First-principles data

## Cu<sub>2</sub>Fe<sub>7</sub>Y<sub>3</sub> in R-3m
DFT-r2SCAN results
closest Fe–Fe contact distance: 2.52 Å
nearest-neighbour Fe–Cu distance: 2.53 Å
nearest-neighbour Y–Cu distance: 2.95 Å
nearest-neighbour Y–Fe distance: 2.95 Å

## B<sub>4</sub>Co<sub>4</sub>Ho in P4<sub>2</sub>/nmc
DFT-r2SCAN results
plasma frequency: 2.11 eV
root-mean-square Fermi velocity: 2.15 ×10⁵ m/s
ρ·λ: 27.0 ×10⁻¹⁶ Ω m²
minimum plasma frequency: 1.37 eV
ħω_p (max): 2.40 eV
ρ<sub>0λ</sub> along the best axis: 22.0 ×10⁻¹⁶ Ω m²